Computed values

We ran DFT-r2SCAN on LiMgOF (P4/nmm) and found that its B0 is 117 GPa.

We ran MACE-MPA-0 (machine-learned potential) on RuPd3Ge2Si2 (P4mm) and found that its volume is 14.8 Å³/atom.

We ran DFT-r2SCAN on a random alloy of Sc0.25Bi0.75VO4 (I41/amd) and found that its average Sc–O bond length is 2.29 angstrom and its average Bi–O bond length is 2.44 angstrom.

When BiZrS2 (C2/c) is calculated with DFT-r2SCAN, the zz component of the Bi electric-field-gradient tensor in its principal axis system is 77.1 ×10²¹ V/m², the EFG asymmetry parameter η at the Bi site is 0.04, the Bi quadrupolar coupling constant CQ (absolute value) is 786 MHz, the max. NQR freq. (Bi) is 131 MHz, the zz component of the Zr electric-field-gradient tensor in its principal axis system is -4.26 ×10²¹ V/m² and the EFG asymmetry parameter η at the Zr site is 0.21.

We ran GW (G0W0@r²SCAN) on Ba4Zr3Se10 (I4/mmm) and found that its computed energy gap is 0.67 eV.

When S substituting for O (site 1 of 3) in Rb2NaMnO4 (P21/m) (1 in 16) is calculated with BEEF-vdW, the net spin magnetisation per cell is 8.003 Bohr magnetons and the maximum spin magnetic moment on a single atom is 1.590 Bohr magnetons.

We ran DFT-r2SCAN on Ca2Rh3Zn (R-3m) (remark: metallic, and in good metals electrons carry most of the heat) and found that its electronic thermal conductivity LσT at 300 K (Wiedemann–Franz) is 16 W/mK, its K/μ is 2.65, its P-wave velocity VP is 4.93 km s⁻¹, its transverse sound velocity is 2.47 km s⁻¹, its average sound velocity is 2.77 km s⁻¹, its ΘD is 317 K and its glass limit of κ_lat is 0.81 W/mK.

When In-site Ru in SrIn2O4 (Pnma) is calculated with the study of a defect (r²SCAN, against HSE06's band edges), the formation energy of the defect with the Fermi level at mid-gap, under growth conditions that favour it is -0.11 eV.

We ran DFT-r2SCAN on Ni2Zn2Ga (C2/m) and found that its zz component of the Ni electric-field-gradient tensor in its principal axis system is -2.21 ×10²¹ V/m², its EFG asymmetry parameter η at the Ni site is 0.31, its Ni quadrupolar coupling constant CQ (absolute value) is 8.64 MHz, its max. NQR freq. (Ni) is 4.39 MHz, its zz component of the Zn electric-field-gradient tensor in its principal axis system is 1.49 ×10²¹ V/m² and its EFG asymmetry parameter η at the Zn site is 0.56.

When MnPdPtIn (I-4m2) is calculated with DFT-r2SCAN (remark: metallic, and in good metals electrons carry most of the heat), the K/μ is 5.32, the P-wave velocity VP is 3.99 km s⁻¹, the transverse sound velocity is 1.55 km s⁻¹, the average sound velocity is 1.76 km s⁻¹, the ΘD is 206 K and the glass limit of κ_lat is 0.61 W/mK.

We ran DFT-r2SCAN on TiCoAs (Pnma) (remark: metallic, and in good metals electrons carry most of the heat) and found that its K/μ is 1.88, its P-wave velocity VP is 6.62 km s⁻¹, its transverse sound velocity is 3.69 km s⁻¹, its average sound velocity is 4.11 km s⁻¹, its ΘD is 517 K and its glass limit of κ_lat is 1.4 W/mK.

When Ni4Ga3Al (R3) is calculated with DFT-r2SCAN, the σ_abs/V for a small spherical nanoparticle in water at λ = 400–700 nm is 14 μm²/μm³ and the σ_abs/V for a small spherical nanoparticle in water at λ = 700–1350 nm is 4.9 μm²/μm³.